Computed values

r²SCAN gives rhombohedral Pd-Pt-Bi compound Pd2PtBi2 in No. 166 a plasma frequency of 6.10 eV, a rms Fermi velocity of 8.47 ×10⁵ m/s, a resistivity times mean free path of 11.5 ×10⁻¹⁶ Ω m², a lowest plasma frequency of 5.45 eV, a highest plasma frequency of 6.41 eV and a resistivity times mean free path along best axis of 10.4 ×10⁻¹⁶ Ω m².
r²SCAN predicts that tetragonal Ba-Y-Ag compound BaY4Ag5 in No. 123 has a plasma frequency of 4.03 eV, a rms Fermi velocity of 4.70 ×10⁵ m/s, a resistivity times mean free path of 15.1 ×10⁻¹⁶ Ω m², a lowest plasma frequency of 2.65 eV, a highest plasma frequency of 4.56 eV and a resistivity times mean free path along best axis of 12.2 ×10⁻¹⁶ Ω m².
r2SCAN+rVV10 gives monoclinic Y4SbPTe2 in No. 10 a plasma frequency of 3.48 eV, a rms Fermi velocity of 5.63 ×10⁵ m/s, a resistivity times mean free path of 24.2 ×10⁻¹⁶ Ω m², a lowest plasma frequency of 3.03 eV, a highest plasma frequency of 3.79 eV and a resistivity times mean free path along best axis of 20.5 ×10⁻¹⁶ Ω m².
r²SCAN gives cubic Ta-Nb-Cr-Fe compound TaNbCrFe in No. 216 a plasma frequency of 3.56 eV, a rms Fermi velocity of 4.30 ×10⁵ m/s and a resistivity times mean free path of 18.4 ×10⁻¹⁶ Ω m².
r²SCAN gives tetragonal Ti-Zn-Ga compound Ti12ZnGa3 in No. 123 a plasma frequency of 2.60 eV, a rms Fermi velocity of 2.12 ×10⁵ m/s, a resistivity times mean free path of 16.6 ×10⁻¹⁶ Ω m², a lowest plasma frequency of 2.47 eV, a highest plasma frequency of 2.82 eV and a resistivity times mean free path along best axis of 14.4 ×10⁻¹⁶ Ω m².
r2SCAN+rVV10 predicts that Sr2CaPd3Bi4 in P-4m2 has a plasma frequency of 2.76 eV, a rms Fermi velocity of 3.91 ×10⁵ m/s, a resistivity times mean free path of 27.7 ×10⁻¹⁶ Ω m², a lowest plasma frequency of 1.65 eV, a highest plasma frequency of 3.18 eV and a resistivity times mean free path along best axis of 21.3 ×10⁻¹⁶ Ω m².
r2SCAN+rVV10 gives monoclinic Sr-In-Bi compound Sr2In2Bi3 in No. 12 a plasma frequency of 1.54 eV, a rms Fermi velocity of 4.09 ×10⁵ m/s, a resistivity times mean free path of 92.5 ×10⁻¹⁶ Ω m², a lowest plasma frequency of 0.88 eV, a highest plasma frequency of 1.98 eV and a resistivity times mean free path along best axis of 63.2 ×10⁻¹⁶ Ω m².
r2SCAN+rVV10 gives Ca2AgSb in Fm-3m a plasma frequency of 0.64 eV, a rms Fermi velocity of 4.11 ×10⁵ m/s and a resistivity times mean free path of 608 ×10⁻¹⁶ Ω m².